antiferroelectric PbZrO3(011) on an orthorhombic GeSe(100) substrate | r2SCAN+rVV10 with HSE06 band edges | band offset VBM(PbZrO3) − VBM(GeSe): -2.46 eV | band offset CBM(PbZrO3) − CBM(GeSe): -0.256 eV
delta-HgTi3 (No. 221) | DFT (r2SCAN) | unscreened free-electron (Drude) plasma energy: 3.17 eV | lowest plasmon energy ħω_pl: 13.74 eV | localized surface plasmon resonance quality factor −ε1/ε2 at 633 nm: 0.22 | percentage of solar radiation absorbed by an opaque slab: 45 % | luminous transmittance of a 10 nm thick film: 29 % | average interband ε₂ between 800 and 2500 nm: 32